Within r2SCAN + SOC, HfTiMnCo (#99) is found to have a Mn orbital moment for magnetization along the c axis of 0.002 Bohr magnetons, a Co orbital moment for magnetization along the c axis of 0.045 Bohr magnetons and a μ_orb of Ti (spins ∥ a) of -0.005 Bohr magnetons.
Within r2SCAN + SOC, Nb2Co3Ga (#194) is found to have a Co orbital moment for magnetization along the c axis of 0.071 Bohr magnetons and a μ_orb of Co (spins ∥ a) of 0.088 Bohr magnetons.
Cr2CoRh (#47) was studied in r2SCAN + SOC, where its orbital magnetic moment of cobalt with spins along the b axis equals 0.072 Bohr magnetons and its orbital magnetic moment of rhodium with spins along the b axis equals 0.018 Bohr magnetons.
BaRhSbO6 (#149) was studied in r2SCAN + SOC, where its Rh orbital magnetic moment (spin quantization axis along [1 −1 0]) equals 0.061 Bohr magnetons and its O orbital magnetic moment (spin quantization axis along [1 −1 0]) equals 0.005 Bohr magnetons.
Fe3AuO (#63) was studied in r2SCAN + SOC, where its Au orbital moment for magnetization along the c axis equals 0.033 Bohr magnetons and its orbital magnetic moment of gold with spins along the b axis equals 0.033 Bohr magnetons.
LaVSn (#129) was studied in r2SCAN + SOC, where its La orbital moment for magnetization along the c axis equals -0.006 Bohr magnetons, its V orbital moment for magnetization along the c axis equals -0.041 Bohr magnetons and its μ_orb of V (spins ∥ a) equals -0.041 Bohr magnetons.
Within r2SCAN + SOC, NiV2S4 (#227) is found to have a μ_orb of Ni (spins ∥ a) of 0.080 Bohr magnetons and a μ_orb of V (spins ∥ a) of -0.032 Bohr magnetons.
eta-Mn3N2 (I4/mmm) was studied in r2SCAN + SOC, where its N orbital moment for magnetization along the c axis equals -0.003 Bohr magnetons and its μ_orb of N (spins ∥ a) equals 0.000 Bohr magnetons.
Within r2SCAN + SOC, Ti2Ni9Cu (#123) is found to have a Ti orbital moment for magnetization along the c axis of -0.003 Bohr magnetons, a Cu orbital moment for magnetization along the c axis of 0.005 Bohr magnetons, a μ_orb of Ti (spins ∥ a) of -0.002 Bohr magnetons and a μ_orb of Cu (spins ∥ a) of 0.004 Bohr magnetons.
CoTi2Te4 (#12) was studied in r2SCAN + SOC, where its orbital magnetic moment of cobalt with spins along the b axis equals 0.073 Bohr magnetons and its orbital magnetic moment of titanium with spins along the b axis equals -0.008 Bohr magnetons.
Ti2MoCo (#225) was studied in r2SCAN + SOC, where its μ_orb of Ti (spins ∥ a) equals -0.002 Bohr magnetons, its μ_orb of Mo (spins ∥ a) equals 0.003 Bohr magnetons and its μ_orb of Co (spins ∥ a) equals 0.016 Bohr magnetons.
K2CrS3 (#15) was studied in r2SCAN + SOC, where its orbital magnetic moment of chromium with spins along the b axis equals -0.026 Bohr magnetons.
TiTaFeRu (#216) was studied in r2SCAN + SOC, where its Fe orbital moment for magnetization along the c axis equals 0.031 Bohr magnetons and its μ_orb of Ru (spins ∥ a) equals 0.002 Bohr magnetons.
Within r2SCAN + SOC, NiRh4Ir4 (I4/mmm) is found to have a Rh orbital moment for magnetization along the c axis of 0.005 Bohr magnetons.
Ca2CrTaO6 (P21/c) was studied in r2SCAN + SOC, where its orbital magnetic moment of chromium with spins along the b axis equals -0.034 Bohr magnetons.
Within r2SCAN + SOC, Cr2Pt9Sb (P4/mmm) is found to have a Cr orbital moment for magnetization along the c axis of 0.122 Bohr magnetons and a μ_orb of Cr (spins ∥ a) of 0.127 Bohr magnetons.
Mn2CoAl (#216) was studied in r2SCAN + SOC, where its μ_orb of Co (spins ∥ a) equals 0.044 Bohr magnetons and its μ_orb of Al (spins ∥ a) equals -0.002 Bohr magnetons.
VMn2CoIr2Ga2 (#115) was studied in r2SCAN + SOC, where its Ga orbital magnetic moment (spin quantization axis along [110]) equals 0.002 Bohr magnetons.
CrPdPt2 (#123) was studied in r2SCAN + SOC, where its μ_orb of Cr (spins ∥ a) equals 0.096 Bohr magnetons.
NaMnBi (#129) was studied in r2SCAN + SOC, where its Mn orbital moment for magnetization along the c axis equals 0.076 Bohr magnetons and its μ_orb of Mn (spins ∥ a) equals 0.061 Bohr magnetons.
Within r2SCAN + SOC, Fe3Pt (R-3m) is found to have a Pt orbital moment for magnetization along the c axis of 0.105 Bohr magnetons.
Within r2SCAN + SOC, NiMn5S8 (#216) is found to have a μ_orb of Ni (spins ∥ a) of 0.083 Bohr magnetons.
TaFeRh2 (#123) was studied in r2SCAN + SOC, where its Ta orbital moment for magnetization along the c axis equals -0.027 Bohr magnetons, its Fe orbital moment for magnetization along the c axis equals 0.061 Bohr magnetons and its μ_orb of Ta (spins ∥ a) equals -0.023 Bohr magnetons.
Within r2SCAN + SOC, FePd9In2 (#123) is found to have a μ_orb of Fe (spins ∥ a) of 0.050 Bohr magnetons.
Within r2SCAN + SOC, TaCo4B2 (#65) is found to have a μ_orb of B (spins ∥ a) of -0.001 Bohr magnetons.
Within r2SCAN + SOC, CrFe2 (#164) is found to have a Cr orbital moment for magnetization along the c axis of -0.022 Bohr magnetons and a μ_orb of Cr (spins ∥ a) of -0.003 Bohr magnetons.
Sc3Co8Sn (#156) was studied in r2SCAN + SOC, where its local orbital moment on Sn with [0.13 −0.13 1] as the spin quantisation axis equals -0.003 Bohr magnetons and its Sn orbital magnetic moment (spin quantization axis along [110]) equals -0.003 Bohr magnetons.
Within r2SCAN + SOC, VCr3 (#63) is found to have an orbital magnetic moment of vanadium with spins along the b axis of -0.022 Bohr magnetons and a μ_orb of V (spins ∥ a) of -0.019 Bohr magnetons.
Within r2SCAN + SOC, MnIr3 (#139) is found to have a Mn orbital moment for magnetization along the c axis of 0.066 Bohr magnetons.
Within r2SCAN + SOC, TlMnCrI6 (#149) is found to have a Cr orbital moment for magnetization along the c axis of 0.055 Bohr magnetons and a Cr orbital magnetic moment (spin quantization axis along [1 −1 0]) of 0.055 Bohr magnetons.
Within r2SCAN + SOC, Rb2CrBr2Cl2 (#64) is found to have a Br orbital moment for magnetization along the c axis of 0.002 Bohr magnetons and an orbital magnetic moment of bromine with spins along the b axis of 0.002 Bohr magnetons.
LaCo2Ga (#166) was studied in r2SCAN + SOC, where its Co orbital moment for magnetization along the c axis equals 0.058 Bohr magnetons and its μ_orb of Co (spins ∥ a) equals 0.078 Bohr magnetons.